We ran r2SCAN with HSE06 band edges on La-site Zr in La(CN2)Cl (P21/m, monoclinic) and found that its zero-phonon line for hole capture in charge state 0 is 3.27 eV, its relaxation energy for hole capture in charge state 0 is 0.78 eV, its average phonon energy ⟨ħω⟩ for hole trapping at a defect of charge 0 is 81 meV, its HR factor S, lower limit (h⁺ capture, charge state 0) is 9.7, its ΔE_b (classical, nonradiative hole capture, q = 0) is 1.98 eV and its peak emission energy E_em for hole capture at charge 0 (if radiative) is 2.49 eV. We ran r2SCAN with HSE06 band edges on Si-site P in Cu2CdSiSeS3 (Cm, monoclinic) and found that its zero-phonon line for hole capture in charge state 0 is 1.59 eV, its relaxation energy for hole capture in charge state 0 is 0.45 eV, its average phonon energy ⟨ħω⟩ for hole trapping at a defect of charge 0 is 26 meV, its HR factor S, lower limit (h⁺ capture, charge state 0) is 17.1, its ΔE_b (classical, nonradiative hole capture, q = 0) is 0.74 eV and its peak emission energy E_em for hole capture at charge 0 (if radiative) is 1.15 eV. We ran r2SCAN+rVV10 with HSE06 band edges on Ge-site Sb in K2GeAs2 (Ibam, orthorhombic) and found that its ZPL (e⁻ capture at q = +1) is 0.88 eV, its Franck-Condon shift d_FC for capture of an electron by a center of charge +1 is 0.29 eV, its average vibrational quantum for electron capture by a centre of charge +1 is 22 meV, its lower limit of the Huang-Rhys parameter for electron capture at q = +1 is 13.3, its classical energy barrier to non-radiative electron capture by the defect in charge state +1 is 0.29 eV and its PL band maximum ħω_max for radiative capture of a CBM electron in charge state +1 is 0.58 eV. We ran r2SCAN+rVV10 with HSE06 band edges on a Cl vacancy in TaI2Cl3 (P-1, triclinic) (site 2i at 0.27 0.0 0.25) (remark: further charges may be stable) and found that its zero-phonon line for hole capture in charge state 0 is 1.64 eV, its relaxation energy for hole capture in charge state 0 is 0.20 eV, its average phonon energy ⟨ħω⟩ for hole trapping at a defect of charge 0 is 28 meV, its ΔE_b (classical, nonradiative hole capture, q = 0) is 2.61 eV, its peak emission energy E_em for hole capture at charge 0 (if radiative) is 1.44 eV and its emission FWHM at 300 K for hole capture in charge state 0 is 0.25 eV. When Be-site Cu in Be2PN3 (Cmc21, orthorhombic) is calculated with r2SCAN with HSE06 band edges, the ZPL (e⁻ capture at q = 0) is 3.46 eV, the Franck-Condon shift d_FC for capture of an electron by a center of charge 0 is 0.62 eV, the average vibrational quantum for electron capture by a centre of charge 0 is 99 meV, the lower limit of the Huang-Rhys parameter for electron capture at q = 0 is 6.2, the classical energy barrier to non-radiative electron capture by the defect in charge state 0 is 3.27 eV and the PL band maximum ħω_max for radiative capture of a CBM electron in charge state 0 is 2.84 eV. When an As vacancy in ordered Ca3SbAs0.5P0.5 (P21/c, monoclinic) is calculated with r2SCAN+rVV10 with HSE06 band edges, the ZPL (e⁻ capture at q = +2) is 0.93 eV, the Franck-Condon shift d_FC for capture of an electron by a center of charge +2 is 0.35 eV, the average vibrational quantum for electron capture by a centre of charge +2 is 22 meV, the lower limit of the Huang-Rhys parameter for electron capture at q = +2 is 15.7, the classical energy barrier to non-radiative electron capture by the defect in charge state +2 is 0.24 eV and the PL band maximum ħω_max for radiative capture of a CBM electron in charge state +2 is 0.58 eV. When P on Si's site in reidite (ZrSiO4) (I41/a) is calculated with r2SCAN with HSE06 band edges (remark: further charges may be stable), the zero-phonon line for hole capture in charge state 0 is 4.89 eV, the relaxation energy for hole capture in charge state 0 is 0.84 eV, the average phonon energy ⟨ħω⟩ for hole trapping at a defect of charge 0 is 83 meV, the HR factor S, lower limit (h⁺ capture, charge state 0) is 10.1, the ΔE_b (classical, nonradiative hole capture, q = 0) is 4.92 eV and the peak emission energy E_em for hole capture at charge 0 (if radiative) is 4.06 eV. When Nb-site Ni in Ag3NbS4 (P-43m, cubic) is calculated with r2SCAN+rVV10 with HSE06 band edges (remark: further charges may be stable), the ZPL (e⁻ capture at q = 0) is 1.54 eV, the Franck-Condon shift d_FC for capture of an electron by a center of charge 0 is 0.12 eV, the average vibrational quantum for electron capture by a centre of charge 0 is 35 meV, the lower limit of the Huang-Rhys parameter for electron capture at q = 0 is 3.6, the classical energy barrier to non-radiative electron capture by the defect in charge state 0 is 4.02 eV and the PL band maximum ħω_max for radiative capture of a CBM electron in charge state 0 is 1.41 eV. When interstitial O in LiNbO3-type MgTiO3 (R3c) is calculated with r2SCAN with HSE06 band edges (remark: further charges may be stable), the zero-phonon line for hole capture in charge state -2 is 2.75 eV, the relaxation energy for hole capture in charge state -2 is 1.07 eV, the average phonon energy ⟨ħω⟩ for hole trapping at a defect of charge -2 is 56 meV, the HR factor S, lower limit (h⁺ capture, charge state -2) is 18.9, the ΔE_b (classical, nonradiative hole capture, q = -2) is 0.66 eV and the peak emission energy E_em for hole capture at charge -2 (if radiative) is 1.68 eV. When O-site N in SrSnO3 (Imma, orthorhombic) (site 8g at 0.25 0.04 0.25) is calculated with r2SCAN with HSE06 band edges (remark: The perfect crystal gains by a distortion that a defect or a carrier set off in another calculation, so it is probably unstable at 0 K, and these numbers are for the undistorted form), the zero-phonon line for hole capture in charge state -1 is 2.33 eV, the relaxation energy for hole capture in charge state -1 is 1.01 eV, the average phonon energy ⟨ħω⟩ for hole trapping at a defect of charge -1 is 47 meV, the HR factor S, lower limit (h⁺ capture, charge state -1) is 21.3, the ΔE_b (classical, nonradiative hole capture, q = -1) is 0.43 eV and the peak emission energy E_em for hole capture at charge -1 (if radiative) is 1.32 eV. We ran r2SCAN with HSE06 band edges on P on Al's site in Ga7AlP8 (F-43m) and found that its ZPL (e⁻ capture at q = +2) is 1.26 eV, its Franck-Condon shift d_FC for capture of an electron by a center of charge +2 is 0.27 eV, its average vibrational quantum for electron capture by a centre of charge +2 is 33 meV, its lower limit of the Huang-Rhys parameter for electron capture at q = +2 is 8.2, its classical energy barrier to non-radiative electron capture by the defect in charge state +2 is 0.90 eV and its PL band maximum ħω_max for radiative capture of a CBM electron in charge state +2 is 0.99 eV. When Mo-site Nb in MoS2 (P63/mmc, hexagonal) is calculated with r2SCAN+rVV10 with HSE06 band edges (remark: further charges may be stable; The perfect crystal gains by a distortion that a defect or a carrier set off in another calculation, so it is probably unstable at 0 K, and these numbers are for the undistorted form), the ZPL (e⁻ capture at q = 0) is 1.30 eV, the Franck-Condon shift d_FC for capture of an electron by a center of charge 0 is 0.02 eV, the PL band maximum ħω_max for radiative capture of a CBM electron in charge state 0 is 1.29 eV and the full width at half maximum of the emission band at 300 K for electron capture at charge 0 is 0.07 eV. We ran r2SCAN with HSE06 band edges on a Ge-on-Li antisite in Li2CaGeO4 (I-42m, tetragonal) and found that its ZPL (e⁻ capture at q = +2) is 3.46 eV, its Franck-Condon shift d_FC for capture of an electron by a center of charge +2 is 1.46 eV, its average vibrational quantum for electron capture by a centre of charge +2 is 63 meV, its lower limit of the Huang-Rhys parameter for electron capture at q = +2 is 23.0, its classical energy barrier to non-radiative electron capture by the defect in charge state +2 is 0.69 eV and its PL band maximum ħω_max for radiative capture of a CBM electron in charge state +2 is 2.00 eV. When S-site F in Rb2AgNbS4 (Fddd, orthorhombic) is calculated with r2SCAN+rVV10 with HSE06 band edges, the zero-phonon line for hole capture in charge state 0 is 1.77 eV, the relaxation energy for hole capture in charge state 0 is 0.61 eV, the average phonon energy ⟨ħω⟩ for hole trapping at a defect of charge 0 is 31 meV, the HR factor S, lower limit (h⁺ capture, charge state 0) is 19.9, the ΔE_b (classical, nonradiative hole capture, q = 0) is 0.55 eV and the peak emission energy E_em for hole capture at charge 0 (if radiative) is 1.16 eV. When Zn on V's site in α-Zn2V2O7 (C2/c) is calculated with r2SCAN with HSE06 band edges (remark: further charges may be stable), the zero-phonon line for hole capture in charge state -2 is 2.15 eV, the relaxation energy for hole capture in charge state -2 is 0.98 eV, the peak emission energy E_em for hole capture at charge -2 (if radiative) is 1.17 eV and the emission FWHM at 300 K for hole capture in charge state -2 is 0.55 eV. We ran r2SCAN with HSE06 band edges on a S vacancy in 10H-ZnS (P63mc, hexagonal) (site 2a at 0 0 0.28) and found that its zero-phonon line for hole capture in charge state +1 is 2.01 eV, its relaxation energy for hole capture in charge state +1 is 1.07 eV, its average phonon energy ⟨ħω⟩ for hole trapping at a defect of charge +1 is 19 meV, its HR factor S, lower limit (h⁺ capture, charge state +1) is 56.4, its ΔE_b (classical, nonradiative hole capture, q = +1) is 0.21 eV and its peak emission energy E_em for hole capture at charge +1 (if radiative) is 0.94 eV. When Zn vacancy in CdZnSe2 (P-4m2) is calculated with r2SCAN+rVV10 with HSE06 band edges (remark: further charges may be stable), the ZPL (e⁻ capture at q = -1) is 0.98 eV, the Franck-Condon shift d_FC for capture of an electron by a center of charge -1 is 0.39 eV, the average vibrational quantum for electron capture by a centre of charge -1 is 15 meV, the lower limit of the Huang-Rhys parameter for electron capture at q = -1 is 26.2, the classical energy barrier to non-radiative electron capture by the defect in charge state -1 is 0.22 eV and the PL band maximum ħω_max for radiative capture of a CBM electron in charge state -1 is 0.59 eV. We ran r2SCAN+rVV10 with HSE06 band edges on Se-site Br in TeSe5 (C2, monoclinic) (site 4c at 0.11 0.61 0.34) and found that its zero-phonon line for hole capture in charge state 0 is 0.71 eV, its relaxation energy for hole capture in charge state 0 is 0.36 eV, its average phonon energy ⟨ħω⟩ for hole trapping at a defect of charge 0 is 8 meV, its HR factor S, lower limit (h⁺ capture, charge state 0) is 44.2, its ΔE_b (classical, nonradiative hole capture, q = 0) is 0.09 eV and its peak emission energy E_em for hole capture at charge 0 (if radiative) is 0.35 eV. We ran r2SCAN with HSE06 band edges on N on O's site in P2Te2O9 (Cc) (site 4a at 0.48 0.11 0.39) and found that its ZPL (e⁻ capture at q = 0) is 3.27 eV, its Franck-Condon shift d_FC for capture of an electron by a center of charge 0 is 1.41 eV, its average vibrational quantum for electron capture by a centre of charge 0 is 57 meV, its lower limit of the Huang-Rhys parameter for electron capture at q = 0 is 24.6, its classical energy barrier to non-radiative electron capture by the defect in charge state 0 is 0.61 eV and its PL band maximum ħω_max for radiative capture of a CBM electron in charge state 0 is 1.86 eV. We ran r2SCAN with HSE06 band edges on Cd-site Co in Ca9CdO10 (C2/m, monoclinic) (remark: further charges may be stable) and found that its ZPL (e⁻ capture at q = +1) is 3.52 eV, its Franck-Condon shift d_FC for capture of an electron by a center of charge +1 is 1.28 eV, its average vibrational quantum for electron capture by a centre of charge +1 is 50 meV, its lower limit of the Huang-Rhys parameter for electron capture at q = +1 is 25.4, its classical energy barrier to non-radiative electron capture by the defect in charge state +1 is 0.98 eV and its PL band maximum ħω_max for radiative capture of a CBM electron in charge state +1 is 2.24 eV. When I-site Se in rhombohedral BiI3 is calculated with r2SCAN+rVV10 with HSE06 band edges, the ZPL (e⁻ capture at q = 0) is 2.06 eV, the Franck-Condon shift d_FC for capture of an electron by a center of charge 0 is 0.59 eV, the average vibrational quantum for electron capture by a centre of charge 0 is 14 meV, the lower limit of the Huang-Rhys parameter for electron capture at q = 0 is 40.8, the classical energy barrier to non-radiative electron capture by the defect in charge state 0 is 0.92 eV and the PL band maximum ħω_max for radiative capture of a CBM electron in charge state 0 is 1.48 eV. We ran r2SCAN with HSE06 band edges on Al vacancy in ZnAlAsS (R3m) and found that its ZPL (e⁻ capture at q = +3) is 1.46 eV, its Franck-Condon shift d_FC for capture of an electron by a center of charge +3 is 0.63 eV, its PL band maximum ħω_max for radiative capture of a CBM electron in charge state +3 is 0.84 eV and its full width at half maximum of the emission band at 300 K for electron capture at charge +3 is 0.43 eV. When Mg-site Eu in olivine-type MgAl2S4 is calculated with r2SCAN with HSE06 band edges, the ZPL (e⁻ capture at q = +1) is 2.48 eV, the Franck-Condon shift d_FC for capture of an electron by a center of charge +1 is 0.25 eV, the average vibrational quantum for electron capture by a centre of charge +1 is 47 meV, the lower limit of the Huang-Rhys parameter for electron capture at q = +1 is 5.5, the classical energy barrier to non-radiative electron capture by the defect in charge state +1 is 4.87 eV and the PL band maximum ħω_max for radiative capture of a CBM electron in charge state +1 is 2.23 eV. When Si-site W in hafnon (HfSiO4) is calculated with hybrid DFT (HSE06), the ZPL (e⁻ capture at q = +2) is 3.99 eV, the Franck-Condon shift d_FC for capture of an electron by a center of charge +2 is 1.37 eV, the average vibrational quantum for electron capture by a centre of charge +2 is 92 meV, the lower limit of the Huang-Rhys parameter for electron capture at q = +2 is 14.9, the classical energy barrier to non-radiative electron capture by the defect in charge state +2 is 1.26 eV and the PL band maximum ħω_max for radiative capture of a CBM electron in charge state +2 is 2.62 eV.